First-principles data

[r²SCAN-L] AlIn₃N₂P₂ (Pmm2): volume of the unit cell = 150.1 Å³, number of formula units Z = 1, volume per atom = 18.76 Å³
[r²SCAN+D3] B₈Cd₁₂Ge₁₇O₅₈ (P-4): cell volume (95 atoms) = 1044 Å³
[PET-OMat-S (machine-learned potential)] Ga₂N₃Sc (Immm): unit cell volume (Z = 2) = 125.3 Å³
[GFN1-xTB (tight binding)] NbS2 (Pa-3) (remark: doubtful: this method may have relaxed the cell to another structure than the given one): unit cell volume = 205.1 Å³, number of atoms in the cell = 12
[r²SCAN+U] Cl₆HgK₂Mn (I4/m): volume of the conventional unit cell (Z = 2) = 528.0 Å³
[PBEsol] AgK₃O₂ (Ibam): unit cell volume (Z = 4) = 481.5 Å³
[r²SCAN] CoRh₅ (P-3m1): cell volume V (6 atoms) = 80.22 Å³, volume per atom = 13.37 Å³
[HSE06] AgGa₂Zn (Cmcm): volume of the conventional unit cell (16 atoms) = 290.3 Å³
[r²SCAN] Pb₄S₂SeTe (I-42m): volume of the unit cell = 633.3 Å³, number of formula units Z = 2, volume per atom = 39.58 Å³
[TM] O₁₂Sc₆Ta (R-3): unit cell volume (hexagonal axes, Z = 3) = 658.3 Å³
[WC] Br₂Cl₂CsOV (C2): unit cell volume (14 atoms) = 425.2 Å³
[r²SCAN] F₇KMo₂ (P2/m): unit-cell volume (Z = 1) = 173.6 Å³, volume per atom = 17.36 Å³